DFT results

r2SCAN+U+rVV10 run on MnTeCl6 (C2/m) finished: average Mn Bader charge = 1.44 e, average Te Bader charge = 1.81 e, average Cl Bader charge = -0.54 e
r2SCAN+rVV10 run on cubic Na3Sb finished: average Na Bader charge = 0.78 e, average Sb Bader charge = -2.33 e
DFT (r2SCAN) run on Hf3Sn (I4/mmm, no. 139) finished: average Hf Bader charge = 0.48 e, average Sn Bader charge = -1.45 e
DFT (r2SCAN) run on Ca2RhPt3Si4 (P-4m2) finished: average Ca Bader charge = 1.42 e, average Rh Bader charge = -0.77 e, average Pt Bader charge = -1.86 e, average Si Bader charge = 0.88 e